Calculated properties

Crystal & Space group & System & Theory & Result \\
\hline
RaLa2Mn2O7 & I4/mmm & - & r²SCAN+U & computed energy gap including spin-orbit interaction 0.00 eV \\
rhombohedral TaSe & R-3m & - & HSE06 & computed energy gap including spin-orbit interaction 0.00 eV \\
monoclinic Sn$_6$Se$_5$S & C2/m & - & r²SCAN+rVV10 & computed energy gap including spin-orbit interaction 0.17 eV \\
monoclinic AuPd$_8$Sb$_2$ & Cm & - & r2SCAN & computed energy gap including spin-orbit interaction 0.00 eV \\
hexagonal ordered Na$_2$Mg$_{0.5}$Cd$_{0.5}$Pb & P-6m2 & - & HSE06 & computed energy gap including spin-orbit interaction 0.00 eV \\
Ta2Cr4C3As3 & C2/c & - & r2SCAN & computed energy gap including spin-orbit interaction 0.00 eV \\
cubic Ga$_4$Pt$_4$Sr$_3$ & I-43m & - & r2SCAN & computed energy gap including spin-orbit interaction 0.00 eV \\
trigonal HfSc$_2$N$_3$ & P-3m1 & - & r2SCAN & computed energy gap including spin-orbit interaction 0.00 eV \\
Hf3PdAu2Al3 & P-62m & - & r2SCAN & computed energy gap including spin-orbit interaction 0.00 eV \\
tetragonal GaZn$_3$Au$_4$La$_2$ & P-4m2 & - & r2SCAN & computed energy gap including spin-orbit interaction 0.00 eV \\
LaAgSn & Pnma & - & HSE06 & computed energy gap including spin-orbit interaction 0.00 eV \\
rhombohedral Bi$_4$Ga$_4$CdS & R3m & - & HSE06 & computed energy gap including spin-orbit interaction 0.05 eV \\
monoclinic Ga$_2$Pt$_4$U$_3$ & C2/m & - & r2SCAN & computed energy gap including spin-orbit interaction 0.00 eV \\
cubic RbTe$_2$O$_6$ & Fd-3m & - & HSE06 & computed energy gap including spin-orbit interaction 0.00 eV \\
L12 TiIr3 & Pm-3m & - & r2SCAN & computed energy gap including spin-orbit interaction 0.00 eV \\
AgInS$_{0.5}$Te$_{1.5}$ & I-42d & randomly substituted solid solution & HSE06 & computed energy gap including spin-orbit interaction 0.84 eV; computed band-gap bowing 0.73 eV; SOC-corrected bandgap bowing parameter 0.67 eV \\